We ran r²SCAN+rVV10 on Tl3BSe3 (P21/m) and found that its mean atoms-in-molecules (AIM) charge on Tl is 0.54 e, its mean atoms-in-molecules (AIM) charge on B is 0.91 e and its mean atoms-in-molecules (AIM) charge on Se is -0.85 e.
We ran r2SCAN on the yttrium iridium silicide YIr5Si2 (Immm) and found that its mean atoms-in-molecules (AIM) charge on Y is 1.87 e, its mean atoms-in-molecules (AIM) charge on Ir is -1.01 e and its mean atoms-in-molecules (AIM) charge on Si is 1.59 e.